LiAgIn₂Se₄ (space group I4̄) by DFT (LDA) → unit-cell volume 408.4 Å³, number of atoms in the cell 16, volume per atom 25.53 Å³
SrCaLaTaO₆ (space group Cm) by DFT (PBEsol) → unit-cell volume 289.7 Å³, number of atoms in the cell 20
Ca₂SCl₂ (space group P3̄m1) by vdW-DF3-opt2 → unit-cell volume 126.0 Å³, number of formula units Z 1
Pb₂VO₃F₂ (space group I4mm) by r2SCAN+rVV10 → unit-cell volume (16 atoms) 236.8 Å³
ZrPtCo₅Ge₆ (space group Cmm2) by DFT (PBEsol) → unit-cell volume (Z = 2) 346.5 Å³, volume per atom 13.33 Å³
Ce₂TaPO₈ (space group Cm) by DFT (PBE) → unit-cell volume (Z = 2) 298.9 Å³
Pt₃Fe (space group P4/mmm) by DFT (PBE) → unit-cell volume 59.50 Å³, number of atoms in the cell 4
rock-salt RbCl (space group Fm-3m) by DFT (PBEsol) → unit-cell volume 279.9 Å³, number of formula units Z 4, volume per atom 34.98 Å³
Au₂InSnBiSb (space group P4̄m2) by DFT (PBEsol) → unit-cell volume 153.2 Å³, number of formula units Z 1
AgCu4Al3 (space group P3m1) by DFT (PBEsol) → unit-cell volume (Z = 1) 109.2 Å³
Cu₃Pt (space group I4/mmm) by PET-OMat-S (machine-learned potential) → unit-cell volume (8 atoms) 103.0 Å³
Cs₂W(O₂)₄ (cesium tetraperoxotungstate(VI)) (space group P2₁/c) by DFT (r2SCAN) → unit-cell volume 800.8 Å³, number of formula units Z 4